Simulation summary

| Crystal | Space group | Method | Mean Bader charge on cerium atoms [e] | Mean Bader charge on ruthenium atoms [e] | Mean Bader charge on astatine atoms [e] |
|---|---|---|---|---|---|
| At5 Ce4 Ru1 | C2/m, monoclinic | r2SCAN+rVV10 | 1.36 | -2.12 | -0.67 |